Calculated properties

| formula | symmetry | case | functional | remark | result |
|---|---|---|---|---|---|
| Nb1 Ru2 Sc1 | Fm3̄m, #225 | - | r²SCAN | - | small-sphere absorption in water over the 400–700 nm range 8.5 μm²/μm³; small-sphere absorption in water over the 700–1350 nm range 3.6 μm²/μm³ |
| C1 Nb1 Sn1 Ti1 | P3̄m1, #164 | using the TiNbGaC cell parameters | r²SCAN | - | resistivity ρ at 300 K 15 micro-ohm cm |
| junction between Sr₀.₅Pb₀.₅HfO₃ and BiScO₃, strained to SrSn₀.₇₅Ti₀.₂₅O₃ (001) | - | - | a dielectric-dependent hybrid+SOC | - | valence band offset (Sr₀.₅Pb₀.₅HfO₃ relative to BiScO₃) 0.099 eV; calculated band gap E_g of Sr₀.₅Pb₀.₅HfO₃ 4.088 eV; calculated band gap E_g of BiScO₃ 3.504 eV |
| Pt1 Te5 | P2/m, #10 | - | GGA-PBEsol | - | volume 28 A^3/atom |
| Br1 Cu1 P4 S3 | Cmce, #64 | - | r2SCAN+rVV10 | - | energy above the hull (EAH) 2 meV per atom; cohesive energy per atom 3.48 eV atom⁻¹; D_calc 2.89 g/cc |
| Be1 Hg4 Se5 | I4̄, #82 | point defect Al(Be), at the defect's most favorable μ limit | r2SCAN+rVV10 with HSE06 band edges | Its formation energy is below zero at every Fermi level, so either the crystal takes up this defect in bulk, or a competing phase that would limit it isn't listed | charge-state +1 formation energy (E_F at the VB maximum) -0.87 eV; charge-state 0 formation energy (E_F at the VB maximum) -0.26 eV |
| melt-quenched amorphous 73.9In₂O₃·26.1SiO₂ | - | - | r2SCAN+rVV10 | a learned potential made the glass | mean Born effective charge (BEC) on indium atoms 3.25 e; mean Born effective charge (BEC) on oxygen atoms -2.06 e; mean Born effective charge (BEC) on silicon atoms 3.25 e |
| YOF | - | C migration by the interstitial mechanism, rhombohedral, charge -2 | RPA+ on HSE06's orbitals | At the highest saddle the closed shell isn't the lowest electronic state; this method missed its lab check | hopping barrier within the (0 0 1) plane 2.56 eV |
| Al2 Ca2 Te5 | P3̄m1, #164 | (0001) in-plane biaxial strain of -1.6% | rev-vdW-DF2 | - | volume 32 A^3/atom |
| ScFeRh2Al2 | P4/mmm | double counting: fixed, bands: r2scan, kelvin: 600 | r2SCAN+DMFT at 600 K with a fixed double counting, paramagnetic | - | energy gap from paramagnetic DMFT 0.0 eV; correlation-induced mass enhancement calculated with DMFT 1.39; DMFT Sommerfeld coefficient per mole of formula units 7.4 mJ/(mol K²); maximum persistent local magnetic moment along one axis in the paramagnetic state (DMFT) 0.42 μ_B; largest single-axis instantaneous local moment from dynamical mean-field theory 1.69 μ_B |
| Pd7Cu | Fm-3m | - | GGA-PBEsol | - | resistivity ρ at 300 K 8 micro-ohm cm |
| Ca1 Fe1 O12 P4 | C2/c, #15 | - | r2SCAN+U | - | dE_g/dP 5.5 meV/GPa; calculated band-gap deformation potential dE_g/d ln V -0.28 eV; calculated direct band gap deformation potential ∂E_g,dir/∂ln V -0.28 eV; d ln M/d ln V 0.00; inverse volume compressibility 51.4 GPa |
| Au2 Pt5 Zr1 | Fmmm, #69 | - | r²SCAN | - | ħω_p (intraband, unscreened) 3.29 eV; smallest principal Drude plasma energy ħω_p 2.68 eV; plasmonic quality factor −ε_1/ε_2 at 633 nm 0.02; absorptance averaged over the solar spectrum in the opaque limit 36 %; visible light transmittance of a 10 nm film 12 %; bandwidth of hyperbolic dispersion 0.00 eV |
| melt-quenched amorphous Ge₃₉Sb₂₃Te₂₈Se₁₀ | - | - | r2SCAN with HSE06's shift | a learned potential made the glass | optical constant n at 1550 nm 4.958 |
| Ga2 Pb1 Te4 | I422, #97 | - | r2SCAN+rVV10 | - | volume 32 A^3/atom |
| Li2TaN2F | Pmmn | - | r²SCAN | - | energy above the hull (EAH) 26 meV per atom; cohesive energy per atom 5.48 eV atom⁻¹; D_calc 6.88 g/cc; ΔH_f (incl. SOC) -1.880 eV atom⁻¹ |